{"formula": "Sr2CrVO6", "sg": "No. 225", "xc": "r2SCAN+U", "vibrational entropy (50 K) [J/(mol K)]": 10, "vibrational entropy (100 K) [J/(mol K)]": 46, "vibrational entropy (200 K) [J/(mol K)]": 128, "vibrational entropy (298 K) [J/(mol K)]": 199, "vibrational entropy (600 K) [J/(mol K)]": 351, "vibrational entropy (1000 K) [J/(mol K)]": 473}
{"formula": "MgScPtCu", "sg": "No. 216", "xc": "PBEsol", "lowest optical phonon at the zone centre (negative if imaginary) [cm⁻¹]": 94.06, "mean linear thermal expansion coefficient at 300 K [10⁻⁶/K]": 14.05, "mean Grüneisen parameter at 300 K": 1.982, "heat capacity at constant pressure at 300 K [J/(mol K)]": 97.64, "entropy at 298.15 K [J/(mol K)]": 144.24}
{"formula": "Ba2AgIn", "sg": "No. 123", "xc": "r2SCAN", "energy above hull [meV/atom]": 51, "cohesive energy [eV/atom]": 2.71, "states at Fermi level [per eV per atom]": 0.57, "unenhanced Sommerfeld coefficient [mJ/(mol K²)]": 5.40, "density [g/cm³]": 5.64}
{"formula": "TiIrAl3", "sg": "Pm-3m", "xc": "r2SCAN", "energy above hull [meV/atom]": 82, "cohesive energy [eV/atom]": 5.22, "states at Fermi level [per eV per atom]": 0.51, "unenhanced Sommerfeld coefficient [mJ/(mol K²)]": 6.00, "density [g/cm³]": 6.94, "formation energy with spin-orbit coupling [eV/atom]": -0.700}
{"formula": "Pt6Ga2B", "sg": "Fm-3m", "xc": "r2SCAN", "energy above hull [meV/atom]": 111, "cohesive energy [eV/atom]": 5.47, "states at Fermi level [per eV per atom]": 0.49, "unenhanced Sommerfeld coefficient [mJ/(mol K²)]": 10.35, "density [g/cm³]": 16.73, "formation energy with spin-orbit coupling [eV/atom]": -0.333}
{"formula": "Co3Ni", "sg": "R-3m", "xc": "PBEsol+DMFT", "electronic heat capacity coefficient γ [mJ/(mol K²)]": 54.52}
{"formula": "Na4HgTl3", "sg": "P-4m2", "xc": "r2SCAN", "energy above hull [meV/atom]": 0.0, "cohesive energy [eV/atom]": 1.58, "states at Fermi level [per eV per atom]": 0.23, "unenhanced Sommerfeld coefficient [mJ/(mol K²)]": 4.24, "density [g/cm³]": 7.38, "formation energy with spin-orbit coupling [eV/atom]": -0.235}
{"formula": "Na9RhSi6O18", "sg": "R3c", "xc": "a learned potential, harmonic, at constant volume, on a structure that the potential relaxed and DFT didn't", "harmonic heat capacity at 298 K by a learned potential [J/(mol K)]": 598}
{"formula": "Rh2InTe", "sg": "P21/c", "xc": "r2SCAN", "energy above hull [meV/atom]": 43, "cohesive energy [eV/atom]": 4.30, "states at Fermi level [per eV per atom]": 0.30, "unenhanced Sommerfeld coefficient [mJ/(mol K²)]": 2.80, "density [g/cm³]": 9.85, "formation energy with spin-orbit coupling [eV/atom]": -0.404}
{"formula": "Cu11Ga9", "sg": "No. 12", "xc": "r2SCAN", "energy above hull [meV/atom]": 5, "cohesive energy [eV/atom]": 3.53, "states at Fermi level [per eV per atom]": 0.23, "unenhanced Sommerfeld coefficient [mJ/(mol K²)]": 11.0, "density [g/cm³]": 8.05}
{"formula": "SrIrTeO6", "sg": "No. 149", "xc": "r2SCAN", "isochoric heat capacity (50 K) [J/(mol K)]": 30.6, "isochoric heat capacity (100 K) [J/(mol K)]": 72.0, "isochoric heat capacity (200 K) [J/(mol K)]": 132.3, "isochoric heat capacity (298 K) [J/(mol K)]": 168.3, "isochoric heat capacity (600 K) [J/(mol K)]": 207.0, "isochoric heat capacity (1000 K) [J/(mol K)]": 217.8}
{"formula": "Fe4TiSi3", "sg": "P4/mmm", "xc": "PBEsol+DMFT", "electronic heat capacity coefficient γ [mJ/(mol K²)]": 3.616}
{"formula": "MgRh2Pt8", "sg": "No. 12", "xc": "r2SCAN", "energy above hull [meV/atom]": 31, "cohesive energy [eV/atom]": 5.50, "states at Fermi level [per eV per atom]": 1.24, "unenhanced Sommerfeld coefficient [mJ/(mol K²)]": 32.1, "density [g/cm³]": 18.04, "formation energy with spin-orbit coupling [eV/atom]": -0.220}
{"formula": "ordered CaPtIn1.5Ga0.5", "sg": "No. 8", "xc": "r2SCAN", "energy above hull [meV/atom]": 10, "cohesive energy [eV/atom]": 4.02, "states at Fermi level [per eV per atom]": 0.39, "unenhanced Sommerfeld coefficient [mJ/(mol K²)]": 3.72, "density [g/cm³]": 8.44, "formation energy with spin-orbit coupling [eV/atom]": -0.809}
{"formula": "ordered Ti0.25Zr0.75N", "sg": "No. 47", "xc": "PBEsol+DMFT", "electronic heat capacity coefficient γ [mJ/(mol K²)]": 1.888}
{"formula": "MgNi6Al5", "sg": "No. 71", "xc": "r2SCAN", "energy above hull [meV/atom]": 6, "cohesive energy [eV/atom]": 4.55, "states at Fermi level [per eV per atom]": 0.43, "unenhanced Sommerfeld coefficient [mJ/(mol K²)]": 12.2, "density [g/cm³]": 5.89}
{"formula": "TiPd5P", "sg": "P4/mmm", "xc": "PBEsol+DMFT", "electronic heat capacity coefficient γ [mJ/(mol K²)]": 8.729}
{"formula": "CsScMo2O8", "sg": "No. 164", "xc": "r2SCAN, harmonic, at constant volume", "harmonic heat capacity at 298 K by r2SCAN [J/(mol K)]": 228}
{"formula": "MgNiAu2O6", "sg": "No. 15", "xc": "r2SCAN+U", "energy above hull [meV/atom]": 136, "states at Fermi level [per eV per atom]": 0.33, "unenhanced Sommerfeld coefficient [mJ/(mol K²)]": 7.8, "density [g/cm³]": 8.16, "formation energy with spin-orbit coupling [eV/atom]": -0.878}
{"formula": "Co2Pt2Cu3", "sg": "No. 12", "case": "+0.75% (001) biaxial strain", "xc": "PBEsol+DMFT", "electronic heat capacity coefficient γ [mJ/(mol K²)]": 150.50}
{"formula": "amorphous Hf73La21Ti6 oxide", "xc": "r2SCAN+rVV10", "remark": "a learned potential made the glass", "vibrational entropy at 300 K [k_B per atom]": 2.57, "zero-point energy [meV/atom]": 64.5}
{"formula": "HfMoNb", "sg": "No. 156", "xc": "PBEsol+DMFT", "electronic heat capacity coefficient γ [mJ/(mol K²)]": 8.193}
{"formula": "co-substituted Ni3Sn4 (Pd on 3/9 Ni sites, Pb on 2/12 Sn sites)", "xc": "r2SCAN", "volume change on forming from the elements [%]": -9.82, "heat of formation [eV/atom]": -0.2785, "energy above competing phases [eV/atom]": 0.0468}
{"formula": "VReFe4", "sg": "No. 216", "xc": "PBEsol+DMFT", "electronic heat capacity coefficient γ [mJ/(mol K²)]": 76.86}